{"compound": "tetragonal intermetallic Tb₃Mg₁₁Ru₂", "space_group": "P4/mmm", "method": "r2SCAN", "volume of the unit cell (Z = 1) [Å³]": 360.8}
{"compound": "tetragonal Ga₂GeSe", "space_group": "I4̄2d", "method": "r2SCAN+rVV10", "volume of the unit cell [Å³]": 375.2, "number of formula units Z": 4}
{"compound": "tetragonal Ni₆SbTe₂", "space_group": "I4mm", "method": "PBEsol", "volume of the unit cell (18 atoms) [Å³]": 266.5}
{"compound": "O2IF", "space_group": "Cc", "method": "SevenNet-0+D3(BJ) (machine-learned potential)", "volume of the unit cell (16 atoms) [Å³]": 260.3}
{"compound": "Ir2CuAl", "space_group": "P4/mmm", "method": "AM05", "volume of the unit cell (Z = 1) [Å³]": 51.87}
{"compound": "rhombohedral CaAg₄Sb₂ (calcium silver antimonide)", "space_group": "R3̄m", "method": "r2SCAN", "volume of the unit cell (hexagonal axes, 21 atoms) [Å³]": 470.0}
{"compound": "orthorhombic PbCd₂Se₃ (lead cadmium selenide)", "space_group": "Imm2", "method": "SCAN", "volume of the unit cell (12 atoms) [Å³]": 382.1}
{"compound": "cubic ordered K₀.₇₅Na₀.₂₅Cl", "space_group": "Pm3̄m", "method": "r2SCAN", "volume of the unit cell (8 atoms) [Å³]": 234.2}
{"compound": "orthorhombic Mn₄Si (manganese silicide)", "space_group": "Cmcm", "method": "r2SCAN", "volume of the unit cell [Å³]": 244.2, "number of formula units Z": 4, "volume per atom [Å³]": 12.21}
{"compound": "Cu5Si2", "space_group": "Cmcm", "method": "r2SCAN+rVV10", "volume of the unit cell (28 atoms) [Å³]": 345.5}
{"compound": "monoclinic Rb₅Pd₂Cl₉ (rubidium palladium chloride)", "space_group": "P2/m", "method": "r2SCAN+rVV10", "volume of the unit cell (Z = 1) [Å³]": 506.1, "volume per atom [Å³]": 31.63}
{"compound": "rhombohedral LaIn₂GaBr₆ (lanthanum indium gallium bromide)", "space_group": "R3", "method": "r2SCAN+rVV10", "volume of the unit cell (hexagonal axes, Z = 3) [Å³]": 1070}